First-principles data

Crystal & Symmetry & Method & Elastic shear modulus [GPa] & Young modulus [GPa] & Poisson's ratio & Mass per unit volume [g/cm^3] & K [GPa] & Universal elastic anisotropy (A_U) \\
\hline
Mg3MnO4 & Cmmm & r2SCAN+U & 112 & 274 & 0.22 & 4.08 & 165 & 0.16 \\